Computed values

With PET-OMat-S (machine-learned potential), we obtain for Nb3MoN4 (space group P-6m2) a second-order elastic constant C44 of 176.8 GPa, a Poisson's ratio from the Hill-averaged bulk and shear moduli of 0.279, a longitudinal acoustic velocity (polycrystalline average) of 8.050 km/s, a polycrystalline transverse sound velocity of 4.457 km/s and a θD^el of 670.8 K.
With r²SCAN+rVV10, we obtain for ScAg2YF12 (space group P-1, no. 2) a volume per atom of 13.9 Å³/atom.
Calculations on Th2HfO6 (space group P-3m1) with r²SCAN yield a crystallographic density Dx of 10.19 g/cm³, a decomposition energy (negative if stable) of 98 meV/atom and a cohesion energy of 7.89 eV per atom.
With GGA-PBEsol, we obtain for PtRh3Lu2 (space group R-3m, no. 166) a total magnetic moment per atom of 0.00 μB per atom.
Experiment gives ZrO2 (baddeleyite, P21/c) a formation enthalpy of -258.2 kcal/mol, or -3.732 eV/atom. With MACE-MPA-0+D3(BJ) (machine-learned potential), we obtain for t-zirconium oxide a formation energy from the elements of -3.56 eV per atom.
In experiments on unstrained CaO (NaCl structure, Fm-3m), the smallest direct gap is 6.88 eV (2 K, at X). Calculations on rock-salt CaO (space group Fm-3m) (-0.8% uniaxial strain along [111]) with GLLB-SC yield a calculated minimum vertical band gap of 7.565 eV.
With GGA-PBE, we obtain for ordered AlP0.5As0.5 (space group R3m, no. 160) (at 8 GPa) a calculated minimum vertical band gap of 2.152 eV.
Calculations on La2CO (space group R-3m) with r²SCAN yield a volume per atom of 19.3 Å³/atom.
With HSE06+D3, we obtain for NaLi2AuO2 (space group Ibam) a volume per atom of 10.9 Å³/atom.
With r²SCAN, we obtain for elpasolite cesium sodium yttrium fluoride (space group Fm-3m, no. 225) a volume per atom of 18.4 Å³/atom.
Calculations on Pt2Ba3Sb2 (space group R-3m, no. 166) with r²SCAN+rVV10 yield a calculated bandgap of 0.00 eV.
With r²SCAN, we obtain for Na3Dy2B3O9 (space group Amm2, no. 38) (remark: 4f levels left out) a calculated bandgap of 4.61 eV.